Computed values

| Crystal | Symmetry | Case | Functional | Remark | Result |
|---|---|---|---|---|---|
| SrRhGe3 | I4mm | - | DFT-r2SCAN | - | resistivity rise at 300 K 0.36 % per K; resistivity at 77 K 4.8 μΩ cm; resistivity of 8nm wire along best of three axes at 300 K 38 μΩ cm; current weighted mean free path at 300 K 7.6 nm; Drude lifetime at 300 K 9.9 fs; electronic thermal conductivity by Wiedemann Franz at 300 K 26 W/(m K) |
| tetragonal GeSiO<sub>4</sub> | I-4 | - | HSE06+BSE | - | binding energy of the lowest direct exciton 1.605 eV; energy of the lowest bright exciton 5.804 eV; refractive index at 589 nm with excitons 1.590 |
| monoclinic NaHgAlCl<sub>4</sub> | P2<sub>1</sub>/m | - | r²SCAN+rVV10 shifted to the HSE06 gap | - | refractive index at 589 nm (at 17° from a) 1.77; refractive index at 589 nm (at 28° from c) 1.78; refractive index at 589 nm (along b) 1.81 |
| tetragonal Ba<sub>4</sub>Nb<sub>3</sub>O<sub>10</sub> | I4/mmm | - | DFT-r2SCAN | - | resistivity at 300 K of a square wire 8 nm wide in r2SCAN, with any correction for spin-orbit coupling 23.0 μΩ cm; Drude lifetime of the electrons at 300 K in r2SCAN, with any correction for spin-orbit coupling 20.0 fs; phonon-limited resistivity at 77 K by Ziman's formula in r2SCAN, with any correction for spin-orbit coupling 1.37 μΩ cm; plasma energy in r2SCAN, with any correction for spin-orbit coupling 3.48 eV; rise of the phonon-limited resistivity with temperature at 300 K in r2SCAN, with any correction for spin-orbit coupling 0.476 % per K; ratio of the highest to the lowest resistivity by direction 7.90 |
| rhombohedral Hf<sub>3</sub>ZrC<sub>2</sub> | R-3m | - | DFT-r2SCAN | - | formation energy -0.74 eV/atom |
| orthorhombic perovskite SrHfO<sub>3</sub> | Pnma | holes | r²SCAN with spin–orbit coupling | - | Seebeck coefficient at 600 K (doping 1e+18 per cm³) 861 μV/K; Seebeck coefficient at 600 K (doping 1e+19 per cm³) 663 μV/K; Seebeck coefficient at 600 K (doping 1e+20 per cm³) 465 μV/K; Seebeck coefficient at 600 K (doping 1e+21 per cm³) 270 μV/K |
| monoclinic CdGeO<sub>3</sub> | C2/c | - | DFT-r2SCAN | - | formation energy -1.64 eV/atom |
| hexagonal Cd(0001) on top of ferroelectric orthorhombic HfO<sub>2</sub>(100) | - | - | r²SCAN+rVV10 | this method failed a lab check: work of separation | work of separation 0.51 J/m² |